First-principles data

Compound	Symmetry	Theory	E(VB) − E(VB−1) [eV]
orthorhombic HgCdGeO4	Cmcm	r2SCAN	0.16
tetragonal LiCa2AuN2	P4_2/mnm	r2SCAN	0.00
rhombohedral HfGe(BO3)2	R-3	r2SCAN	1.26
orthorhombic RbAg2TaS4	Ama2	r²SCAN+rVV10	0.00
trigonal Hf(HPO3)2	P-3	r²SCAN+rVV10	0.14
orthorhombic C7H6BNO2	Fdd2	r²SCAN+rVV10	0.00
orthorhombic lanthanum yttrium sulfide	Pnma	r²SCAN+rVV10	0.15
KLi3O2	P21/c	r2SCAN	0.01
K3As2Br9	P-3m1	r²SCAN+rVV10	0.60
monoclinic CsAg(NO3)2	C2/m	r2SCAN	0.00
Cs2RbAsCl6	Fm-3m	r²SCAN+rVV10	1.07
tetragonal DyAgTe2	P-42_1m	r²SCAN+rVV10	0.14